Calculations on a (211)-oriented TiW7 surface [#229] (terminated by 4 W, with TiW3 beneath and, on the other side, TiW3-terminated, with 4 W beneath) with DFT (r2SCAN) yield a surface energy averaged over both terminations of 3.65 J/m2 and an average of the principal surface stresses (mean of both faces, tension positive) of 3.1 N/m.
With DFT (r2SCAN), we obtain for a (10-11)-oriented MnNb4S8 surface [#194] (terminated by a half-occupied layer of S, with Mn, 2 S, 2 S and 4 Nb beneath and, on the other side, terminated by a half-occupied layer of S, with 2 S and 4 Nb beneath) a surface energy averaged over both terminations of 0.88 J/m2 and an average of the principal surface stresses (mean of both faces, tension positive) of 1.1 N/m.
With r2SCAN+rVV10, we obtain for a (001)-oriented Ag2In2TeSe3 surface [#5] (Se-terminated, with In beneath and, on the other side, Ag-terminated, with Te beneath) a surface energy averaged over both terminations of 0.43 J/m2 and an average of the principal surface stresses (mean of both faces, tension positive) of 0.3 N/m.
With DFT (r2SCAN), we obtain for the (101) surface of AgCuIn2S4 [I-4] (ending in S over In and, on the other side, ending in Cu over S) a surface energy averaged over both terminations of 0.46 J/m2 and an average of the principal surface stresses (mean of both faces, tension positive) of 0.0 N/m.
Calculations on a (11-21)-oriented NbCrGe surface [#189] (terminated by 2 Ge, with 2 Nb beneath and, on the other side, CrGe-terminated, with Nb beneath) with DFT (r2SCAN) yield a surface energy averaged over both terminations of 1.85 J/m2 and an average of the principal surface stresses (mean of both faces, tension positive) of 2.0 N/m.
Calculations on the (101) surface of Y2FeGa8 [P4/mmm] (ending in Ga over Ga and Y and, on the other side, ending in Ga over Y) with DFT (r2SCAN) yield a surface energy averaged over both terminations of 1.25 J/m2 and an average of the principal surface stresses (mean of both faces, tension positive) of 1.5 N/m.
With DFT (r2SCAN), we obtain for a (110)-oriented Gd3Y13O24 surface [#5] (YO3-terminated, with 2 Y beneath and, on the other side, O-terminated, with GdO beneath) a surface energy averaged over both terminations of 1.32 J/m2, an ESS − EV (filled surface states) of 0.27 eV, an unoccupied surface-state position below the conduction band edge of 0.68 eV and an average of the principal surface stresses (mean of both faces, tension positive) of 0.3 N/m.
Calculations on the (110) surface of FeIr4 [I4/m] (ending in Fe over Ir and, on the other side, ending in Ir over Ir and Ir) with DFT (r2SCAN) yield a surface energy averaged over both terminations of 3.01 J/m2 and an average of the principal surface stresses (mean of both faces, tension positive) of 2.0 N/m.
With DFT (r2SCAN), we obtain for a (110)-oriented NaAg2 surface [#227] (Ag-terminated, with NaAg beneath and, on the other side, NaAg-terminated, with Ag beneath) a surface energy averaged over both terminations of 0.76 J/m2 and an average of the principal surface stresses (mean of both faces, tension positive) of 0.2 N/m.
Calculations on a (0001)-oriented Y2AlF9 surface [#164] (terminated by a half-occupied layer of F, with Al beneath and, on the other side, terminated by a half-occupied layer of F, with Y beneath) with DFT (r2SCAN) yield a surface energy averaged over both terminations of 0.76 J/m2, an ESS − EV (filled surface states) of 1.27 eV, an unoccupied surface-state position below the conduction band edge of 0.10 eV and an average of the principal surface stresses (mean of both faces, tension positive) of 0.4 N/m.
Calculations on a (100)-oriented L10 CuAu surface (Cu-terminated, with Au beneath and, on the other side, Au-terminated, with Cu beneath) with DFT (r2SCAN) yield a surface energy averaged over both terminations of 1.39 J/m2 and an average of the principal surface stresses (mean of both faces, tension positive) of 1.7 N/m.
With DFT (r2SCAN), we obtain for a (001)-oriented Rh2TiAl surface [#139] (terminated by 2 Rh, with TiAl beneath and, on the other side, TiAl-terminated, with 2 Rh beneath) a surface energy averaged over both terminations of 2.67 J/m2 and an average of the principal surface stresses (mean of both faces, tension positive) of 1.6 N/m.
Calculations on a (101)-oriented Cr5Ge3 surface [#140] (Cr-terminated, with Ge beneath) with DFT (r2SCAN) yield a surface energy averaged over both terminations of 1.06 J/m2 and an average of the principal surface stresses (mean of both faces, tension positive) of 1.0 N/m.
With DFT (r2SCAN), we obtain for a (10-1)-oriented CrCo3P4 surface [#6] (P-terminated, with CrCoP beneath and, on the other side, P-terminated, with P and 2 Co beneath) a surface energy averaged over both terminations of 1.44 J/m2 and an average of the principal surface stresses (mean of both faces, tension positive) of 2.5 N/m.
With DFT (r2SCAN), we obtain for a (10-11)-oriented ScNi5 surface [#191] (terminated by a half-occupied layer of Ni, with Ni and Ni beneath and, on the other side, terminated by a half-occupied layer of Ni, with ScNi2 beneath) a surface energy averaged over both terminations of 2.24 J/m2 and an average of the principal surface stresses (mean of both faces, tension positive) of 1.5 N/m.
Calculations on a (0001)-oriented MnNi4Ga3 surface [#166] (Ni-terminated, with Ga beneath and, on the other side, Ga-terminated, with Ni beneath) with DFT (r2SCAN) yield a surface energy averaged over both terminations of 1.55 J/m2 and an average of the principal surface stresses (mean of both faces, tension positive) of 1.4 N/m.
With DFT (r2SCAN), we obtain for the (001) surface of Pd7Se2 [P21/c] (ending in half a plane of Pd over Pd and Se and, on the other side, ending in half a plane of Pd over Pd) a surface energy averaged over both terminations of 1.07 J/m2 and an average of the principal surface stresses (mean of both faces, tension positive) of 2.4 N/m.
With DFT (r2SCAN), we obtain for a (100)-oriented filled skutterudite YRu4P12 surface (YP4-terminated, with 4 P beneath and, on the other side, terminated by 4 P, with 4 Ru beneath) a surface energy averaged over both terminations of 1.34 J/m2 and an average of the principal surface stresses (mean of both faces, tension positive) of -0.4 N/m.
Calculations on a (01-11)-oriented Ba3HfSn2O9 surface [#164] (Ba3O3-terminated, with HfSn2O6 beneath and, on the other side, HfSn2O6-terminated, with Ba3O3 beneath) with DFT (r2SCAN) yield a surface energy averaged over both terminations of 1.23 J/m2, an ESS − EV (filled surface states) of 0.51 eV, an unoccupied surface-state position below the conduction band edge of 1.16 eV and an average of the principal surface stresses (mean of both faces, tension positive) of 2.3 N/m.
With DFT (r2SCAN), we obtain for a (0001)-oriented LaRh6Ge4 surface [#187] (Rh3Ge3-terminated, with LaRh3Ge beneath and, on the other side, LaRh3Ge-terminated, with Rh3Ge3 beneath) a surface energy averaged over both terminations of 1.89 J/m2 and an average of the principal surface stresses (mean of both faces, tension positive) of 2.7 N/m.
Calculations on a (100)-oriented NbIr3 surface [#221] (NbIr-terminated, with 2 Ir beneath and, on the other side, terminated by 2 Ir, with NbIr beneath) with DFT (r2SCAN) yield a surface energy averaged over both terminations of 3.41 J/m2 and an average of the principal surface stresses (mean of both faces, tension positive) of 3.4 N/m.
Calculations on the (110) surface of stannite Cu2CdGeSe4 [I-42m] (ending in Se over 2 Cu and, on the other side, ending in CdGeSe2 over Se) with DFT (r2SCAN) yield a surface energy averaged over both terminations of 0.48 J/m2 and an average of the principal surface stresses (mean of both faces, tension positive) of 0.5 N/m.
With DFT (r2SCAN), we obtain for the (211) surface of Ca4Rh3H12 [Im-3m] (ending in H over half a plane of H and Ca2RhH2 and, on the other side, ending in half a plane of H over Ca2Rh2, H, 4 H and Ca2RhH2) a surface energy averaged over both terminations of 1.04 J/m2 and an average of the principal surface stresses (mean of both faces, tension positive) of 0.9 N/m.